| Formula | Symmetry | Theory | Result |
|---|---|---|---|
| CaYZn10 intermetallic | No. 47 | r2SCAN meta-GGA | unit cell volume (12 atoms) 201.2 Å³ |
| orthorhombic OsB2 | - | r2SCAN meta-GGA | conventional cell volume 55.17 Å³; number of formula units Z 2 |
| zirconium platinum selenide (ZrPt2Se6) | No. 162 | r2SCAN+D3(BJ) | volume of the conventional unit cell 215.5 Å³; number of formula units Z 1; volume per atom 23.94 Å³ |
| BTe | P-3m1 | DFT-LDA | cell volume 81.80 Å³; number of atoms in the cell 4 |
| strontium yttrium titanium nitride (SrY2TiN4) | No. 63 | r2SCAN meta-GGA | cell volume 490.6 Å³; number of atoms in the cell 32; volume per atom 15.33 Å³ |
| bismuth magnesium oxide (Bi2MgO4) | No. 14 | r2SCAN+rVV10 | cell volume V (28 atoms) 429.8 Å³; volume per atom 15.35 Å³ |
| BaPb3 intermetallic | No. 166 | r2SCAN meta-GGA | unit cell volume (hexagonal axes) 1236 Å³; number of formula units Z 9; volume per atom 34.32 Å³ |
| cesium zinc iron telluride (CsZnFeTe3) | No. 25 | r2SCAN+rVV10 | cell volume V (6 atoms) 197.1 Å³; volume per atom 32.85 Å³ |